Simulation summary

According to RPBE, PrRh2P2 (No. 129) has a RPBE adsorption energy of H of -0.39 eV.
According to RPBE, the (100) facet of Ca3CePt4 (No. 139) has a RPBE adsorption energy of H of -0.02 eV.